Computed values

## Ge2Te3 (R-3m, No. 166)
r²SCAN+D4 results
unit cell volume (hexagonal axes, 15 atoms): 416.6 Å³

## Ag8Al8GeMg15Te32 (I-4, No. 82)
r2SCAN meta-GGA results
unit cell volume: 4147 Å³
number of formula units Z: 2